{"formula": "Nb3WCr8", "sg": "P3m1", "xc": "r2SCAN", "enthalpy of formation [eV/atom]": 0.20}
{"formula": "Rh3Zn4", "sg": "R-3", "xc": "r2SCAN", "(ρλ)_max (worst transport axis) [×10⁻¹⁶ Ω m²]": 16.9}